Formula, Symmetry, Case, Functional, Remark, Result
Cr4Nb5, "I4/mmm, #139", -, r2SCAN meta-GGA, -, density of states N(E) averaged over approximately EF ± 0.2 eV 0.779 states/eV per atom
TlMnPuCl6, P-31c, -, r²SCAN+U+rVV10, -, separation of the two highest valence bands in the VBM spin channel 0.00 eV; energy separation between the spin-up and spin-down valence-band maxima 1.10 eV
Rh4Ni2Y3, "P-1, #2", -, r2SCAN meta-GGA, -, ⟨V_Bader⟩(Y) 14.5 Å^3; ⟨V_Bader⟩(Ni) 14.6 Å^3; ⟨V_Bader⟩(Rh) 19.5 Å^3
Fe4VSc, "F-43m, #216", -, r2SCAN meta-GGA, -, lightness in the CIE L*a*b* color space 82; a* 1; b* 5; chroma C* 5
SnNbS3Se, "P3m1, #156", "S-site As (site 6 of 6), 1 of 18 replaced", optB88-vdW, doubtful: it includes the strain energy of another functional's geometry, substitution energy E_sub 1.55 eV
Y2Pt3CuSn4, P-4m2, -, r2SCAN meta-GGA, -, Vzz at the Y nucleus 3.11 ×10²¹ V/m²; ηQ(Y) 0.20; Vzz at the Cu nucleus -0.26 ×10²¹ V/m²; ηQ(Cu) 0.00; Cu quadrupolar coupling constant CQ (absolute value) 1.38 MHz; max. NQR freq. (Cu) 0.690 MHz
GaPb2SbO6, "R3, #146", -, "a learned potential, on a structure that the potential relaxed and DFT didn't", -, "volume of the MLFF-optimized structure without DFT optimization 15.81 A^3/atom; formation energy from a machine-learning potential on its own relaxed structure without DFT relaxation -1.639 eV atom⁻¹; energy relative to competing phases from a machine-learning potential, on a geometry optimized with the potential but not with DFT 11 meV per atom"
Ac2B4O9, P-1, -, r2SCAN meta-GGA, -, energy above the convex hull 27 meV per atom; E_coh per atom 6.92 eV atom⁻¹; ρ_calc 6.43 g/cm^3; formation energy with SOC -3.093 eV atom⁻¹
Li6ZnO4, P42/nmc, -, r2SCAN meta-GGA, -, "B/G ratio 1.44; longitudinal sound velocity 7.90 km s⁻¹; transverse acoustic velocity 4.74 km s⁻¹; Debye velocity 5.25 km s⁻¹; Debye temperature θD 756 K; κL,min 2.3 W/m·K"
TlH2PO3, "Pna21, #33", -, r2SCAN meta-GGA, -, electronic contribution to the dielectric constant 3.00; ionic dielectric constant ε_ion 5.23; optical index n 1.73; linear birefringence 0.022; normal-incidence reflectivity from ε∞ 0.072; electronic polarizability 9.65 Å³ per formula unit
InB3O6, C2, -, r2SCAN meta-GGA, -, rigidity modulus 21.8 GPa; modulus of elasticity 60.6 GPa; lateral contraction ratio ν 0.39; ρ_calc 3.37 g/cm^3; bulk modulus under hydrostatic loading 77.0 GPa; universal elastic anisotropy index 11
Mo2BGe, "P63/mmc, #194", -, PET-OMat-S (machine-learned potential), -, compression modulus 201 GPa
CuBiO2, "P21/m, #11", -, r²SCAN with spin–orbit coupling, "The undoped crystal's own electrons and holes change the coefficient by 10 μV/K or more up to 10¹⁹ per cm³ at 900 K, and the second set's often at heavier doping and lower temperature too. Those values, of which some even have their sign reversed, hang on the gap, and on giving electrons and holes the same relaxation time. r2SCAN usually makes a gap too narrow. HSE06 gives these bands a gap of 1.75 eV", Seebeck coefficient α at 600 K without doping -504 μV K⁻¹; Seebeck coefficient α at 900 K without doping -370 μV K⁻¹
ZnSr2GeSi2, "P63/mmc, #194", -, r2SCAN meta-GGA, -, compression modulus 54 GPa
(100) ZnAu3Mg2 surface, "P4/mmm, #123", "terminated by a half-occupied layer of Au, with Mg2Zn beneath", r2SCAN meta-GGA, -, "shift of the outer Au atoms toward the vacuum, relative to the slab midplane -0.12 Å"
UCs2O2Br4, "P21/c, #14", -, r²SCAN shifted to the HSE06 gap with spin–orbit coupling, -, real part of the refractive index at 589 nm with the electric field 17° off the a axis 1.79; b-axis refractive index at 589 nm 1.85; refractive index at 589 nm at 31° to the c axis 1.85
Ga2BN2P, Imm2, -, HSE06 hybrid DFT, -, volume per atom 11.6 A^3/atom
TmNdCs2Se4, "P2/m, #10", -, r²SCAN+rVV10, -, VB1–VB2 splitting 0.00 eV
cubic AlP(100)/orthorhombic Sr2Si(001) junction, -, -, r²SCAN+rVV10, -, W_sep 1.47 J/m²; minimum atom–atom distance between film and substrate 2.26 Å; potential step due to the interface dipole 3.32 eV
SnV2Br6, C2/m, -, HSE06 hybrid DFT, -, calculated monolayer bandgap Eg 3.21 eV
periclase (MgO), -, complex formed by Mg-site Ti and Mg-site B, PBE0, B_Mg–Ti_Mg can rearrange into a lower defect, (+3/+2) charge transition level above the VBM 3.41 eV; (+2/+1) charge transition level above the VBM 5.27 eV; (+1/0) charge transition level above the VBM 6.10 eV; (0/-1) charge transition level above the VBM 6.17 eV
amorphous HfAl2O5, -, O vacancy, HSE06 hybrid DFT, this method failed its lab check; a learned potential made the glass, "σ[ε(+2/+1)] over sites, level referenced to the VBM 0.51 eV; σ[ε(+1/0)] over sites, level referenced to the VBM 0.37 eV; σ[ε(0/-1)] over sites, level referenced to the VBM 0.31 eV; σ[ε(-1/-2)] over sites, level referenced to the VBM 0.34 eV; σ[ε(+2/0)] over sites, level referenced to the VBM 0.36 eV; σ[ε(0/-2)] over sites, level referenced to the VBM 0.24 eV"
C7H14O6P2, "C2/c, #15", -, r²SCAN+rVV10, -, electron band mass 1.10 m₀
FeBaO2Br, "C2/m, #12", -, r²SCAN+U, -, closest Fe–O contact distance 1.91 Å; closest Ba–O contact distance 2.54 Å; closest Ba–Br contact distance 3.16 Å
Pt3SnTe8, "P-3m1, #164", +1% equibiaxial strain in (0001), HSE06+D3(BJ), -, density of states N(E) averaged over approximately EF ± 0.4 eV 0.279 states/eV per atom
GaHf2C, "P63/mmc, #194", -, PBEsol with spin–orbit coupling, -, plasma energy ħω_p 4.1 eV; root-mean-square Fermi velocity 0.61 ×10⁶ m/s; N(EF) for both spins 0.27 per eV per atom; EPC constant λ 0.25; transport e-ph coupling strength (λtr) 0.28; phonon energy at which the cumulative transport electron-phonon coupling reaches half its total 16 meV
AlHfCu2, "P63/mmc, #194", -, r2SCAN meta-GGA, -, ε2^inter(3 eV) 15; ε2^inter(5 eV) 11
ThFePN, P4/nmm, -, HSE06 hybrid DFT, -, calculated bandgap energy 0.76 eV
PbNiRhCd, "F-43m, #216", -, r2SCAN meta-GGA, -, min. optical phonon freq. at Γ (imag. as negative) 86.13 1/cm
ordered LiI0.5Br0.5, "P3m1, #156", -, r²SCAN+rVV10, -, ⟨V_Bader⟩(Li) 4.0 Å^3; ⟨V_Bader⟩(I) 56.0 Å^3; ⟨V_Bader⟩(Br) 47.8 Å^3
Zn4IrZr5, "P4/mmm, #123", -, r2SCAN meta-GGA, -, average imaginary part of the interband relative permittivity (800–2500 nm) 34
PtPdY3La2, "P-1, #2", "biaxially strained by +1.5% in the (001) plane, cell otherwise fixed", vdW-DF-cx, -, density of states N(E) averaged over approximately EF ± 0.4 eV 1.240 states/eV per atom